DFT results

the calcium gold phosphide Ca6Au5P [Cmmm] was studied in DFT (r2SCAN), where its density of states at the Fermi energy including spin-orbit interaction equals 0.40 per eV per atom.
Within DFT (r2SCAN), intermetallic CePd2Sn4 [Cmcm] is found to have a density of states at the Fermi energy including spin-orbit interaction of 0.42 per eV per atom.
intermetallic TiTa2Mn3 [P4/mmm] was studied in DFT (r2SCAN), where its density of states at the Fermi energy including spin-orbit interaction equals 0.48 per eV per atom and its cohesive energy with SOC equals 5.02 eV/atom.
the calcium palladium tin arsenide Ca2Pd4Sn3As [P-4m2] was studied in DFT (r2SCAN), where its density of states at the Fermi energy including spin-orbit interaction equals 0.46 per eV per atom.